Task: estimate the r2SCAN result for Ni2SnSi (space group Pmmn).
Answer: unit cell volume 116.9 Å³ and number of formula units Z 2

Q: What does PBE give for Ga3Ge (space group P63/mmc)?
A: The unit cell volume (8 atoms) is 152.5 Å³.

Q: What does PET-OMat-S (machine-learned potential) give for Zr2SnPtS8 (space group C2/m)?
A: The volume of the conventional unit cell (Z = 2) is 555.7 Å³.

Q: What does r2SCAN give for Zr4Ta4Si3Ge (space group Amm2)?
A: The unit-cell volume is 438.5 Å³, the number of atoms in the cell is 24 and the volume per atom is 18.27 Å³.

Task: estimate the Stillinger-Weber (force field) result for Hg3S2Se (space group R3).
Answer: conventional cell volume (hexagonal axes, Z = 6) 938.9 Å³ and volume per atom 26.08 Å³

Q: What does r2SCAN give for La2WO6 (space group Pmn21)?
A: The conventional cell volume (Z = 6) is 814.9 Å³.

Task: estimate the PBE result for Al7P2As5 (space group R3m).
Answer: unit cell volume (hexagonal axes, 42 atoms) 955.3 Å³

Task: estimate the PBE result for ScMn2SbO6 (space group R3) (remark: not the ground state).
Answer: volume of the unit cell (hexagonal axes) 357.2 Å³, number of atoms in the cell 30 and volume per atom 11.91 Å³

Task: estimate the r2SCAN result for ZrTi4N2 (space group R-3m).
Answer: volume of the conventional unit cell (hexagonal axes) 292.5 Å³, number of formula units Z 3 and volume per atom 13.93 Å³

Task: estimate the PBEsol result for Hf3TiBi2P2 (space group P3m1).
Answer: volume of the unit cell (8 atoms) 160.9 Å³ and volume per atom 20.11 Å³

Task: estimate the r2SCAN+rVV10 result for Na5Ba2O (space group I-4m2).
Answer: unit cell volume 618.7 Å³ and number of formula units Z 2

Q: What does r2SCAN give for BaSr3Be4F16 (space group P-4)?
A: The unit cell volume is 304.6 Å³, the number of formula units Z is 1 and the volume per atom is 12.69 Å³.

Task: estimate the LDA result for In2Al2PAs3 (space group Fmm2).
Answer: unit cell volume 772.0 Å³ and number of formula units Z 4

Q: What does SevenNet-l3i5 (machine-learned potential) give for HfZrVN3 (space group Imm2)?
A: The unit cell volume is 132.5 Å³ and the number of formula units Z is 2.

Q: What does PET-OMAD-S (machine-learned potential) give for InGa3PNAs2 (space group Pmm2)?
A: The unit cell volume is 159.0 Å³ and the number of formula units Z is 1.

Task: estimate the r2SCAN+rVV10 result for LaNi (space group Cmcm).
Answer: volume of the conventional unit cell (8 atoms) 178.0 Å³ and volume per atom 22.25 Å³

Task: estimate the r2SCAN+D3(BJ)-ATM result for Zr3NbV4Ge4 (space group I4mm).
Answer: cell volume V (Z = 2) 390.6 Å³

Q: What does PBEsol give for KSbO2 (space group C2/c)?
A: The unit cell volume is 294.0 Å³ and the number of atoms in the cell is 16.

Q: What does r2SCAN give for Rb2MgZn2Si2H10 (space group P-1)?
A: The conventional cell volume (Z = 1) is 300.4 Å³.

Q: What does PBEsol give for Pb2HfSnO6 (space group I4mm)?
A: The unit cell volume is 278.1 Å³, the number of formula units Z is 2 and the volume per atom is 13.90 Å³.

Q: What does MACE-MPA-0 (machine-learned potential) give for Ca2PbSnO6 (space group Pmm2)?
A: The volume of the conventional unit cell (10 atoms) is 158.2 Å³.

Q: What does MACE-MPA-0+D3(BJ) (machine-learned potential) give for PbGeO3 (space group Cmcm)?
A: The cell volume V (20 atoms) is 250.8 Å³.

Task: estimate the r2SCAN+rVV10 result for KOH (space group Cmc2_1).
Answer: cell volume V 158.8 Å³ and number of atoms in the cell 12

Task: estimate the PBEsol result for Pd4Ni4SnGe3 (space group Fmm2).
Answer: cell volume V 666.5 Å³ and number of formula units Z 4